Ta2CTeSe (P3m1, no. 156)
functional: r²SCAN+rVV10
DOS at the Fermi level (SOC included): 0.18 per eV per atom

Ti2V3P5 (P-6m2)
functional: r²SCAN+rVV10
formation energy from the elements: -0.99 eV per atom

LaGeSbO6 (P312, no. 149), at 300 K
functional: r²SCAN
intragrain lattice thermal conductivity along a for a grain size of 100 nm: 7.0 W/m·K
b-axis κ_ph within one 100 nm crystallite: 7.0 W/m·K
single-grain lattice thermal conductivity κ_l (c axis, 100 nm grain): 5.0 W/m·K

HfRuTaO7 (P21/c)
functional: r²SCAN+rVV10
largest atomic magnetic moment: 1.06 μ_B
saturation magnetisation μ_0M_s: 0.00 T
E(lowest non-FM order) − E(FM): -150 meV per magnetic atom

C9H9Cl2NO (P-1)
functional: r²SCAN+rVV10
avg. Bader charge (C): 0.20 e
avg. Bader charge (H): 0.07 e
avg. Bader charge (O): -1.24 e
avg. Bader charge (N): -1.04 e
avg. Bader charge (Cl): -0.09 e

Ti2MoIr (Fm-3m), interstitial O
functional: r²SCAN
interstitial oxygen binding energy: 2.05 eV
relaxation volume Ω_rel of an interstitial oxygen atom: 9.6 Å3
difference in total cell magnetic moment (with minus without one interstitial O atom): 0.00 μ_B

Pb3O4(110)/tetragonal HfO2(101)
functional: r²SCAN+rVV10 with HSE06 band edges
valence band offset ΔE_v (positive if lower in HfO2): 1.50 eV
conduction band offset ΔE_c (positive if lower in HfO2): -3.06 eV

LaScIn (P4/nmm)
functional: r²SCAN
volume: 28.9 Å³ per atom

LaMg2Al (F-43m, no. 216)
functional: r²SCAN
La 5d orbital occupancy per atom: 3.2
occupied La 5d band center relative to the Fermi level: -2.18 eV
La 4f orbital occupancy per atom: 0.1
occupied La 4f band center relative to the Fermi level: -1.11 eV
Al 3p orbital occupancy per atom: 2.6
occupied Al 3p band center relative to the Fermi level: -2.19 eV

In5Ti2Cl12 (C2/m, no. 12)
functional: r²SCAN+U+rVV10
hull distance: 54 meV/atom
ρ: 3.65 g/cm³

InxAl1−xSb (x = 0.8125)–In0.5Al0.5As0.125Sb0.875 heterointerface, pseudomorphic on In0.5Al0.5Sb(001)
functional: HSE06 + spin-orbit coupling
conduction band offset ΔE_c (positive if lower in In0.8125Al0.1875Sb): 0.176 eV
valence band offset ΔE_v (positive if lower in In0.5Al0.5As0.125Sb0.875): 0.209 eV
theoretical bandgap of In0.8125Al0.1875Sb: 0.455 eV
theoretical bandgap of In0.5Al0.5As0.125Sb0.875: 0.840 eV

Ba2SrSn2As4 (C2/m)
functional: r²SCAN+rVV10
unscreened Drude plasma frequency ħω_p: 2.91 eV
minimum Drude plasma frequency over polarization directions: 0.30 eV
energy of the lowest plasmon mode: 11.59 eV
interband transition threshold: 0.38 eV
absorptance averaged over the solar spectrum in the opaque limit: 58 %
T_vis of a 10 nm film: 35 %

GaSF (P3m1, no. 156), at 0.5 GPa
functional: AK13
remark: doubtful
hole conductivity effective mass (directional harmonic mean): 2.414 m₀

Pb2SnSe3 (Immm, no. 71)
functional: r²SCAN+rVV10
Pb 6s orbital occupancy per atom: 1.9
occupied Pb 6s band centre relative to the VBM: -8.05 eV
Pb 6p orbital occupancy per atom: 1.6
Sn 5s orbital occupancy per atom: 1.9
occupied Sn 5s band centre relative to the VBM: -6.15 eV
Sn 5p orbital occupancy per atom: 1.7

YCoIn2 (Cmcm)
functional: r²SCAN
remark: without LO-TO splitting
highest phonon wavenumber at q = 0 (without LO–TO splitting): 203 1/cm

cubic magnesium metasilicate perovskite
functional: r²SCAN
ρ: 3.91 g/cm³
E_hull (compound itself excluded from the hull): 478 meV/atom
cohesive energy of the solid: 5.56 eV per atom
measured: MgSiO3 (enstatite, Pbca): density 3.25 g/cm³ (natural gem material, typical value)